Q: What does r²SCAN give for Au6 Ba3 Cd2 Mg3 Zn1 (space group No. 5)?
A: The conventional cell volume (Z = 2) is 749.4 Å³.

Q: What does r²SCAN give for Ac4 Ir1 Ni3 (space group No. 25)?
A: The conventional cell volume is 205.2 Å³ and the number of atoms in the cell is 8.